Simulation summary

Li₄TaSb₁₁O₃₂ in Fmmm, orthorhombic / hybrid DFT (HSE06) / total magnetic moment: 0.00 μB/formula unit